TlZnRuCl6 in P312 / DFT-HSE06 / largest magnitude of the magnetisation integrated over one Ru-centred atomic sphere: 0.74 μ_B